Calculated properties

Compound	Space group	Method	net transport spin polarization along the majority-spin direction [%]	Lowest plasma frequency ω_p along any direction [eV]	ω_p (maximum over directions) [eV]	Bulk resistivity times mean free path, ρ_0λ [10⁻¹⁶ Ω m²]	Resistivity–mean free path product along the most favorable axis [10⁻¹⁶ Ω m²]	ρλ along the worst axis [10⁻¹⁶ Ω m²]
Nb₅Al₂C₃	R3̄m	r2SCAN meta-GGA	0.00	1.27	3.94	22.8	16.2	117.9
Pd2InSe3	P-3m1	r2SCAN meta-GGA	0.00	2.59	3.22	25.5	23.1	32.1